* orthorhombic intermetallic Sr2Zn3HgAl4 (Amm2): r²SCAN volume of the unit cell (20 atoms) 422.6 Å³
* FeCu2Co2Pt4 (Cm): GGA-PBEsol volume of the unit cell 233.0 Å³, number of formula units Z 2